First-principles data

According to HSE06+D3(BJ), C₄H₆N₆Se₃ [C2/c] (remark: doubtful: it includes the strain energy of another functional's geometry) has an E_f of 0.06 eV/atom.
At the r²SCAN+rVV10 level, Rb₂S₃(110) surface [Cmc2₁] (Rb-terminated, with S and S beneath) shows an E_surf of 0.27 J m-2.
According to anisotropic Eliashberg theory in r²SCAN, Ac₃Os [R3̄c] has a r2SCAN superconducting critical temperature from the anisotropic Eliashberg equations of 0.0 K.
According to r²SCAN+rVV10, Se₂S [P2₁] (evaluated at temperature T = 300 K) has a lattice contribution to the thermal conductivity along a within one grain of size 100 nm of 0.70 W/mK, a κL ∥ b (within one 100 nm grain) of 0.39 W/mK and a κL ∥ c (within one 100 nm grain) of 2.7 W/mK.